Computed values

## Zr4Ir12B15 in P-1
r²SCAN results
average net Bader charge per Zr atom: 1.89 e
average net Bader charge per Ir atom: -0.67 e
average net Bader charge per B atom: 0.03 e

## SrAuZnGe2 in I-4m2
r²SCAN results
minimum Ge–Ge interatomic distance: 2.51 Å
shortest Au–Ge bond length: 2.62 Å
shortest Zn–Ge bond length: 2.62 Å
shortest Sr–Ge bond length: 3.35 Å

## Pnma Pd3B(001) on Pnma SrRuO3(100)
r2SCAN+rVV10 results
work of separation: 2.07 J/m^2
closest atomic contact across the interface: 1.35 Å
Φ(Pd3B) − Φ(SrRuO3): 0.04 eV

## Ba2UN3 in Cmme
r2SCAN shifted to the HSE06 gap results
static refractive index n(0): 2.95
electronic part of the relative permittivity (ε_el): 8.73
589 nm refractive index: 2.73
long-wavelength birefringence: 0.341
589 nm birefringence: 0.217
E_onset (direct absorption, α = 1/μm): 1.10 eV

## kagome iron germanide
r2SCAN+rVV10 results
E_form: 0.0 eV per atom

## InAl2As2Sb in P3m1, neutral Sb monovacancy (VSb) (next to 4 In), 48-atom cell
r²SCAN results
remark: doubtful
net spin magnetization integrated over the cell: 0.330 μB
maximum site-projected spin moment: 0.021 μB

## La3Y2 in R-3m
r²SCAN results
ε_2^inter(0.5 eV): 52
ε_2^inter(0.75 eV): 42
ε_2^inter(1 eV): 38
ε_2^inter(1.25 eV): 33
ε_2^inter(1.5 eV): 32
ε_2^inter(2 eV): 24

## Ba2InO3Cl in P4/nmm
r²SCAN results
electron effective mass in the ab plane: 0.32 m₀
electron effective mass along c: 0.74 m₀